Crystal & Space group & Method & Result \\
\hline
tetragonal PaCe₄O₁₀ & I4/mmm & HSE06 & max. abs. magnetic moment per Ce atom (within atomic spheres) 0.48 Bohr magnetons \\
orthorhombic CuPO₄ & Pnma & r²SCAN & 3d orbital population per Cu atom (occupied states) 9.0; DOS-weighted average of E − E_VBM over occupied Cu 3d states -2.78 eV; 3p orbital population per P atom (occupied states) 1.0; DOS-weighted average of E − E_VBM over occupied P 3p states -5.34 eV; 2p orbital population per O atom (occupied states) 5.0; DOS-weighted average of E − E_VBM over occupied O 2p states -3.22 eV \\